Simulation summary

Formula & Theory & Remark & Result \\
\hline
film of Ti$_{4}$P$_{3}$ on β-Ga$_{2}$O$_{3}$(001) & r2SCAN with HSE06 band edges & this method failed its lab check & Schottky barrier height for electrons -0.05 eV; Schottky barrier height for holes 4.24 eV \\
film of VN on Cd$_{2}$SeTe(001) & r2SCAN with HSE06 band edges & this method failed a lab check: a barrier's change between two contacts on one III–V crystal; this method failed a lab check: a barrier's change between two nitrides or other such compounds on Si or Ge & Schottky barrier height for electrons -0.17 eV; Schottky barrier height for holes 1.27 eV \\
SiO$_{2}$/GaAs stack & r2SCAN with hybrid band edges & a learned potential made the glass; this method failed its lab check & ΔE$_{c}$ (SiO$_{2}$ relative to GaAs) 3.263 eV; ΔE$_{v}$ (GaAs relative to SiO$_{2}$) 5.335 eV \\
LaB6 on InGaAs2(110) & r2SCAN with HSE06 band edges & this method failed its lab check & Schottky barrier height for electrons 0.18 eV; Schottky barrier height for holes 0.34 eV \\
CoSi(110)/cubic CdSe(110) interface & r2SCAN+rVV10 with HSE06 band edges & this method failed a lab check: a barrier's change between two metals on one substrate & Schottky barrier height for electrons -0.340 eV; Schottky barrier height for holes 1.73 eV \\
film of NbIr$_{3}$ on 6H-SiC(0001) & r2SCAN with HSE06 band edges & this method failed its lab check & Schottky barrier height for electrons 1.90 eV; Schottky barrier height for holes 1.01 eV \\
P63mc MoN(10-10) on F-43m BeTe(100) & r2SCAN+rVV10 with HSE06 band edges & this method failed a lab check: a barrier's change between two metals on one substrate & Schottky barrier height for electrons 1.79 eV; Schottky barrier height for holes 0.591 eV \\
Pnnm CuSe2(010) on P4/nmm LaCuOSe(100) & r2SCAN+rVV10 with HSE06 band edges & this method failed a lab check: a barrier's change between two metals on one substrate & Schottky barrier height for electrons 2.17 eV; Schottky barrier height for holes 0.45 eV \\